DFT results

cubic La$_4$O (Pm-3m, #221), under biaxial strain of -0.8% in the (110) plane / HSE06 / minimum optical phonon frequency ω$_{min}$ at the Γ point (imaginary modes negative): 72.54 cm-1
tetragonal Na$_2$RbPS$_4$ (I-42m, #121) / r2SCAN / minimum optical phonon frequency ω$_{min}$ at the Γ point (imaginary modes negative): 59.99 cm-1 / direction-averaged optical dielectric constant: 3.369 / orientationally averaged refractive index in the long-wavelength limit: 1.835 / refractive index difference n$_e$ − n$_o$: 0.010
monoclinic ordered Mg$_{0.5}$Cd$_{0.5}$Te$_{0.75}$Se$_{0.25}$ (C2, #5), magnesium-site vacancy / r2SCAN+rVV10 with HSE06 band edges (remark: further charges may be stable) / spectral width of the emission at T = 300 K (e⁻ capture, initial q = -1): 0.35 eV
AcLaTl2Se4 (P2/m) / HSE06 / calculated E$_{gap}$: 2.35 eV
rutile-structured ZnF$_2$(110)–Ru(0001) interface / r2SCAN+rVV10 / interface distance d$_{int}$: 2.00 Å
cubic CrPt$_6$Cu (Fm-3m, #225) / r2SCAN / shear modulus μ: 89.8 GPa / elastic modulus: 240 GPa / negative ratio of transverse to axial strain: 0.33 / ρ$_{calc}$: 18.2 g/cm3 / bulk modulus: 240 GPa / universal anisotropy index (5G_V/G$_R$ + K$_V$/K$_R$ − 6): 0.30
Ba3RhPd (P21/m) / r2SCAN / DOS at the Fermi level: 0.58 per eV per atom
Mg5Ta3N8 (R-3m) / r2SCAN / cell volume per atom: 10.4 Å³/atom
tetragonal Rb$_2$SrSnO$_4$ (I-4, #82) / r2SCAN / nearest-neighbour bond length d(Sn–O): 1.97 Å / nearest-neighbour bond length d(Sr–O): 2.37 Å / nearest-neighbour bond length d(Rb–O): 2.79 Å
CaAgAs (P-62m), holes / HSE06+SOC / (S²σ/τ)_max at T = 300 K: 3.7 ×10¹⁰ W/(m K² s) / (S²σ/τ)_max at T = 600 K: 6.6 ×10¹⁰ W/(m K² s) / (S²σ/τ)_max at T = 900 K: 10 ×10¹⁰ W/(m K² s)
X1 oxyorthosilicate-structured La$_2$SiO$_5$(100)–In(101) interface / r2SCAN+rVV10 with HSE06 band edges / φ$_{Bn}$: 2.27 eV
tetragonal ZnBeSe$_2$ (I-42d, #122), at a temperature of 300 K / r2SCAN / lattice thermal conductivity κ$_L$: 18 W/mK / lattice thermal conductivity without isotope scattering: 19 W/mK / κ$_{ph}$ with boundary scattering for 100 nm grains: 7.2 W/mK / lattice thermal diffusivity (D$_{lat}$): 9.7 mm²/s / volumetric heat capacity at constant volume: 1.84 MJ/(m³ K) / heat-capacity-weighted mean anharmonic linewidth relative to frequency (%): 0.55